Calculated properties

Within r2SCAN+rVV10 shifted to the HSE06 gap, ScUS4 in C2/m is found to have a refractive index (589 nm, nearly ⊥ bc plane) of 2.43, a refractive index for 589 nm light polarised parallel to the b-axis of 2.88 and a refractive index at 589 nm at 5° to the c axis of 3.04.
Cs3KAu2O in Immm was studied in r2SCAN shifted to the HSE06 gap, where its refractive index n$_a$ at 589 nm equals 2.02, its refractive index for 589 nm light polarised parallel to the b-axis equals 2.04 and its n$_c$(589 nm) equals 2.48.
Bi$_{10}$O$_{12}$(SeO$_4$)$_3$ in C2 was studied in r2SCAN shifted to the HSE06 gap + SOC, where its refractive index n for 589 nm light polarised normal to (001) equals 2.22, its refractive index for 589 nm light polarised parallel to the b-axis equals 2.29 and its refractive index n$_a$ at 589 nm equals 2.34.
Within r2SCAN+rVV10 shifted to the HSE06 gap, AgCu3In4Te8 in P1 is found to have a 589 nm refractive index along an indicatrix axis inclined at 25° to b of 3.92, a refractive index at 589 nm at 26° to the c axis of 3.97 and a refractive index n at 7° from [100] (λ = 589 nm) of 3.98.
Within r2SCAN+rVV10 shifted to the HSE06 gap, NH$_4$H$_2$PO$_2$ in Cmme is found to have a refractive index n$_a$ at 589 nm of 1.62, a refractive index for 589 nm light polarised parallel to the b-axis of 1.64 and a n$_c$(589 nm) of 1.62.
Within r2SCAN+rVV10 shifted to the HSE06 gap, CsNaTcBr$_6$ in P$\bar{3}$1c is found to have an ordinary index n$_o$ at 589 nm (E ⊥ c) of 1.97 and a n$_c$(589 nm) of 1.95.
C26H36CoN2O14 in P-1 was studied in r2SCAN+rVV10 shifted to the HSE06 gap, where its refractive index n at 10° from [100] (λ = 589 nm) equals 1.47, its refractive index at 589 nm at 43° to the c axis equals 1.72 and its refractive index at 589 nm at 47° to the c axis equals 1.78.
Within r2SCAN+rVV10 shifted to the HSE06 gap, KVOBr$_4$ in C2 is found to have a refractive index for 589 nm light polarised parallel to the b-axis of 2.10, a n$_c$(589 nm) of 2.82 and a refractive index along a* (λ = 589 nm) of 3.78.
Within r2SCAN+rVV10 shifted to the HSE06 gap, C$_4$H$_{14}$N$_{12}$O$_2$ in P2$_1$/c is found to have a refractive index n at 39° from [100] (λ = 589 nm) of 1.70, a refractive index for 589 nm light polarised parallel to the b-axis of 1.71 and a refractive index at 589 nm at 49° to the c axis of 2.03.
Within r2SCAN shifted to the HSE06 gap, HfTiRh$_2$Sb$_2$ in Pm is found to have a RI at 589 nm (close to the ab-plane normal) of 5.03, a refractive index n at 7° from [100] (λ = 589 nm) of 5.08 and a refractive index for 589 nm light polarised parallel to the b-axis of 5.09.
Pb(N$_3$)Cl in P2$_1$/m was studied in r2SCAN shifted to the HSE06 gap, where its RI at 589 nm (close to the ab-plane normal) equals 2.07, its refractive index for 589 nm light polarised parallel to the b-axis equals 2.07 and its refractive index n at 5° from [100] (λ = 589 nm) equals 2.92.
Within r2SCAN+rVV10 shifted to the HSE06 gap, SrCaZnAs2 in Cmc21 is found to have a refractive index n$_a$ at 589 nm of 3.56, a refractive index for 589 nm light polarised parallel to the b-axis of 3.57 and a n$_c$(589 nm) of 3.39.
Rb$_4$ClF$_3$ in Cmmm was studied in r2SCAN+rVV10 shifted to the HSE06 gap, where its refractive index n$_a$ at 589 nm equals 1.50, its refractive index for 589 nm light polarised parallel to the b-axis equals 1.49 and its n$_c$(589 nm) equals 1.49.
GeV$_4$S$_8$ in I$\bar{4}$m2 was studied in r2SCAN shifted to the HSE06 gap, where its ordinary index n$_o$ at 589 nm (E ⊥ c) equals 3.25 and its n$_c$(589 nm) equals 3.30.
Within r2SCAN+rVV10 shifted to the HSE06 gap, NO2RuF6 in Cmmm, no. 65 is found to have a refractive index n$_a$ at 589 nm of 1.93, a refractive index for 589 nm light polarised parallel to the b-axis of 1.66 and a n$_c$(589 nm) of 1.69.
Na$_2$PdIrF$_8$ in P$\bar{1}$ was studied in r2SCAN shifted to the HSE06 gap, where its refractive index n at 40° from [100] (λ = 589 nm) equals 1.58, its 589 nm refractive index along an indicatrix axis inclined at 44° to b equals 1.69 and its RI at 589 nm (close to the ab-plane normal) equals 1.81.
C16H21ClNRu in P-1, No. 2 was studied in r2SCAN+rVV10 shifted to the HSE06 gap, where its 589 nm refractive index along an indicatrix axis inclined at 26° to b equals 1.89, its refractive index at 589 nm at 23° to the c axis equals 1.99 and its refractive index n at 49° from [100] (λ = 589 nm) equals 2.46.
Nb2P4O15 in P-1 was studied in r2SCAN shifted to the HSE06 gap, where its 589 nm refractive index along an indicatrix axis inclined at 7° to b equals 1.67, its refractive index at 589 nm at 17° to the c axis equals 1.72 and its refractive index n at 15° from [100] (λ = 589 nm) equals 1.73.
Within r2SCAN+rVV10 shifted to the HSE06 gap, C$_{12}$H$_7$NO$_3$ in P$\bar{1}$ is found to have a 589 nm refractive index along an indicatrix axis inclined at 13° to b of 1.54, a refractive index n at 27° from [100] (λ = 589 nm) of 2.09 and a refractive index at 589 nm at 29° to the c axis of 2.63.
Within r2SCAN+rVV10 shifted to the HSE06 gap, C2H6ClCuSe in P21/c is found to have a refractive index n at 4° from [100] (λ = 589 nm) of 1.86, a RI at 589 nm (close to the ab-plane normal) of 1.87 and a refractive index for 589 nm light polarised parallel to the b-axis of 1.87.
Within r2SCAN shifted to the HSE06 gap, CsCaP$_3$O$_9$ in Pnma is found to have a refractive index n$_a$ at 589 nm of 1.54, a refractive index for 589 nm light polarised parallel to the b-axis of 1.52 and a n$_c$(589 nm) of 1.53.
LaCuO$_2$ in P6$_3$/mmc was studied in r2SCAN shifted to the HSE06 gap, where its ordinary index n$_o$ at 589 nm (E ⊥ c) equals 2.16 and its n$_c$(589 nm) equals 2.01.
Within r2SCAN shifted to the HSE06 gap, Mn$_2$GaCr$_3$Se$_8$ in R$\bar{3}$m is found to have an ordinary index n$_o$ at 589 nm (E ⊥ c) of 3.77 and a n$_c$(589 nm) of 3.92.
Within r2SCAN shifted to the HSE06 gap, Ba$_3$Bi$_2$O$_8$ in R$\bar{3}$m is found to have an ordinary index n$_o$ at 589 nm (E ⊥ c) of 2.08 and a n$_c$(589 nm) of 2.12.